Computed values

Crystal; Space group; Theory; Result
BaPd₄B (barium palladium boride); P6/mmm, hexagonal; r²SCAN; "nearest-neighbour Pd–B distance 2.19 Å; closest Pd–Pd contact distance 2.82 Å; nearest-neighbour Ba–Pd distance 3.18 Å"
SrAg₂Se₂ (strontium silver selenide); I4/mmm, tetragonal; r²SCAN; "nearest-neighbour Ag–Se distance 2.79 Å; nearest-neighbour Sr–Se distance 3.32 Å"
ZrSnSe₄ (zirconium tin selenide); Pmn2₁, orthorhombic; r²SCAN+rVV10; "nearest-neighbour Zr–Se distance 2.68 Å; nearest-neighbour Sn–Se distance 2.69 Å"
Zn-Ga-Al compound Zn₄Ga₃Al₄; Amm2, orthorhombic; r²SCAN; "nearest-neighbour Zn–Al distance 2.63 Å; closest Zn–Zn contact distance 2.65 Å; nearest-neighbour Zn–Ga distance 2.70 Å; closest Ga–Ga contact distance 2.76 Å"
O₇S₃Si₂Tm₄; I4₁/amd, tetragonal; r²SCAN; "nearest-neighbour Si–O distance 1.62 Å; nearest-neighbour Tm–O distance 2.23 Å; nearest-neighbour Tm–S distance 2.73 Å"
V-Ga compound V₂Ga; I4/mmm, tetragonal; r²SCAN; "closest V–V contact distance 2.57 Å; nearest-neighbour V–Ga distance 2.67 Å"
F₄O₂Zn₂; C2/m, monoclinic; r²SCAN+rVV10; "closest O–O contact distance 1.20 Å; nearest-neighbour Zn–F distance 2.04 Å"
Y₂PtGe₆ (yttrium platinum germanide); Cmce, orthorhombic; r²SCAN; "closest Ge–Ge contact distance 2.45 Å; nearest-neighbour Pt–Ge distance 2.46 Å; nearest-neighbour Y–Ge distance 2.97 Å"
Rb₃LiCo₂Br₈ (rubidium lithium cobalt bromide); P-3m1, trigonal; r²SCAN+U+rVV10; "nearest-neighbour Co–Br distance 2.36 Å; nearest-neighbour Li–Br distance 2.70 Å; nearest-neighbour Rb–Br distance 3.25 Å"
MnV₅Cl₁₂ (manganese vanadium chloride); C2/m, monoclinic; r²SCAN+U+rVV10; "nearest-neighbour V–Cl distance 2.49 Å; nearest-neighbour Mn–Cl distance 2.53 Å"
Rb₂K₂ZnP₂ (rubidium potassium zinc phosphide); R-3m, rhombohedral; r²SCAN+rVV10; "nearest-neighbour Zn–P distance 2.19 Å; nearest-neighbour K–P distance 3.39 Å; nearest-neighbour Rb–P distance 3.41 Å"
Ag-Au-Zn compound Ag₂Au₃Zn₂; Immm, orthorhombic; r²SCAN; "nearest-neighbour Ag–Zn distance 2.66 Å; nearest-neighbour Au–Zn distance 2.70 Å; closest Au–Au contact distance 2.86 Å"
MnTaO₄ (manganese tantalum oxide); C2/m, monoclinic; r²SCAN+U; "nearest-neighbour Ta–O distance 1.83 Å; nearest-neighbour Mn–O distance 1.84 Å"
CsTlPuTe₃ (cesium thallium plutonium telluride); P2₁/m, monoclinic; r²SCAN+rVV10; "nearest-neighbour Tl–Te distance 3.04 Å; nearest-neighbour Pu–Te distance 3.07 Å; nearest-neighbour Cs–Te distance 3.75 Å"
Sc₂MgNbC (scandium magnesium niobium carbide); P4/mmm, tetragonal; r²SCAN; "nearest-neighbour Nb–C distance 2.20 Å; nearest-neighbour Sc–C distance 2.27 Å; nearest-neighbour Sc–Mg distance 3.16 Å"
KAgCl2; P21/c; r²SCAN+rVV10; "nearest-neighbour Ag–Cl distance 2.50 Å; nearest-neighbour K–Cl distance 3.11 Å"